DFT results

PBEsol with the coupling to phonons predicts that tetragonal Ti5Tc2Zn [P4/mmm, #123] has a Sommerfeld coefficient γ of 31.55 mJ/(mol K²).